Calculated properties

PdK₂Se₂ (Immm) was studied in r2SCAN+rVV10, where its RMS atomic displacement (K, a axis, 298 K) equals 0.140 angstrom, its root-mean-square displacement of potassium atoms along b at 298 K equals 0.145 angstrom, its r.m.s. amplitude of thermal vibration of K along the c-axis at T = 298 K equals 0.134 angstrom, its RMS atomic displacement (Pd, a axis, 298 K) equals 0.083 angstrom, its root-mean-square displacement of palladium atoms along b at 298 K equals 0.095 angstrom and its r.m.s. amplitude of thermal vibration of Pd along the c-axis at T = 298 K equals 0.117 angstrom.
Within DFT (r2SCAN), Tb(SO₄)F·H₂O (P2₁/c) is found to have an RMS atomic displacement (S, a axis, 298 K) of 0.073 angstrom, a root-mean-square displacement of sulfur atoms along b at 298 K of 0.073 angstrom, a r.m.s. amplitude of thermal vibration of S along the c-axis at T = 298 K of 0.075 angstrom, an RMS atomic displacement (O, a axis, 298 K) of 0.106 angstrom, a root-mean-square displacement of oxygen atoms along b at 298 K of 0.099 angstrom and a r.m.s. amplitude of thermal vibration of O along the c-axis at T = 298 K of 0.107 angstrom.